Calculated properties

## NiMnO₂(OH) [Cmc2₁], evaluated at temperature T = 300 K
r2SCAN+U results
median group speed of heat-carrying modes in the direction of poorest heat conduction: 3.1 km s⁻¹
τ_median of heat carriers along the axis of smallest κ: 34 ps

## (100) WRu₄Al₃ surface [I4/mmm], thickness t = 8.5 Å
r²SCAN results
D(E) averaged from about 0.2 eV below to about 0.2 eV above E_F: 0.565 states/eV per atom

## ZnSc₂₆N₂₇ [Fm3̄m]
r²SCAN results
average volume per atom: 11.3 Å³/atom

## Sr₃HgIn [Cmcm]
r²SCAN results
⟨V_Bader⟩(Sr): 27.0 Å³
⟨V_Bader⟩(Hg): 50.2 Å³
⟨V_Bader⟩(In): 54.6 Å³

## Zn₂HfCl₈ [C2/m]
r2SCAN + spin-orbit coupling results
valence-band spin-splitting energy: 0.00 meV
valence-band spin-splitting strength α_v: 0.00 eV Å
conduction-band spin splitting: 0.00 meV
conduction-band spin-splitting coefficient α: 0.00 eV Å

## RbAuTe [Pmma]
r²SCAN results
average electronic contribution to the dielectric constant: 6.20
average static dielectric constant: 9.0
average polar phonon energy: 11 meV
mean phonon frequency: 10 meV

## KBi₇Cu₇RuO₈Se₈ [Pm]
r²SCAN results
average volume per atom: 18.1 Å³/atom

## MoAlSi [Fdd2], in the TaAlSi lattice
r2SCAN+SOC results
D(E) averaged from about 0.2 eV below to about 0.2 eV above E_F: 0.643 states/eV per atom

## (001) Ba₅Lu₂Hf₂O₁₁F₂ surface [I4/mmm]
r²SCAN results
surface ionization potential: 3.36 eV

## AlZr₃Ti₂ [P4/mmm]
PBEsol results
remark: doubtful
resistivity ρ at 300 K: 81.2 μΩ·cm

## lithium indium sulfide [I4₁/amd]
PBEsol results
G_Hill: 36.33 GPa
Young's modulus (Voigt–Reuss–Hill average): 88.88 GPa
single-crystal elastic constant C11: 120.5 GPa
single-crystal elastic constant C12: 29.07 GPa
single-crystal elastic constant C13: 27.46 GPa

## Cs6InP3 [P21/m]
r2SCAN+rVV10 results
⟨V_Bader⟩(Cs): 36.5 Å³
⟨V_Bader⟩(In): 25.7 Å³
⟨V_Bader⟩(P): 41.6 Å³

## Ta₂HfVC₃ [Cm]
PBEsol+DMFT results
largest persistent d-electron local moment in the paramagnet: 0.207 Bohr magnetons
maximum short-time (τ = 0) d-shell moment: 1.798 Bohr magnetons
quasiparticle mass renormalisation: 1.147

## CsAuAsS₃ [C2/m]
r2SCAN+rVV10 results
electric field gradient V_zz at Cs: 3.75 ×10²¹ V/m²
Cs-site field-gradient asymmetry parameter: 0.69
unsigned quadrupole coupling constant (QCC) of Cs: 0.311 MHz
highest Cs NQR frequency: 0.063 MHz
electric field gradient V_zz at As: -5.23 ×10²¹ V/m²

## RhPt₂Al₂ [P3̄m1]
HSE06 results
calculated band gap: 0.00 eV

## Li₂Ti₂CoRhSn₂ [P4̄m2]
r²SCAN results
average volume per atom: 14.7 Å³/atom